Simulation summary

Crystal  Symmetry  Method  Remark  Result
IrDySi3  No. 107  r²SCAN + spin-orbit coupling  The undoped crystal's own electrons and holes change the coefficient by 10 μV/K or more up to 10²¹ per cm³ at 300 K, up to 10²¹ at 600 K and up to 10²¹ at 900 K, and the second set's often at heavier doping and lower temperature too. Those values hang on the overlap, and on giving electrons and holes the same relaxation time. In the DFT code and without spin-orbit coupling, HSE06 gives these bands no gap  undoped Seebeck coefficient (300 K) 2 μV/K; undoped Seebeck coefficient (600 K) 3 μV/K; undoped Seebeck coefficient (900 K) 5 μV/K
BaAg2SiSe2S2  C2  r²SCAN + spin-orbit coupling  -  undoped Seebeck coefficient (600 K) -229 μV/K; undoped Seebeck coefficient (900 K) -143 μV/K
TlHgAsS3  Cmce  r²SCAN + spin-orbit coupling  -  undoped Seebeck coefficient (a, 900 K) -94 μV/K; undoped Seebeck coefficient (c, 900 K) -816 μV/K
Ta3SBr7  No. 8  r²SCAN + spin-orbit coupling  The undoped crystal's own electrons and holes change the coefficient by 10 μV/K or more up to 10¹⁸ per cm³ at 600 K and up to 10¹⁹ at 900 K, and the second set's often at heavier doping and lower temperature too. Those values, of which some even have their sign reversed, hang on the gap, and on giving electrons and holes the same relaxation time. r2SCAN usually makes a gap too narrow. HSE06 gives these bands a gap of 1.58 eV; The holes are so heavy that they may hop rather than move in bands, which the calculation assumes  undoped Seebeck coefficient (best conducting, 600 K) -667 μV/K; undoped Seebeck coefficient (best conducting, 900 K) -469 μV/K; undoped Seebeck coefficient (second, 600 K) -310 μV/K; undoped Seebeck coefficient (second, 900 K) -245 μV/K; undoped Seebeck coefficient (third, 600 K) 110 μV/K; undoped Seebeck coefficient (third, 900 K) 28 μV/K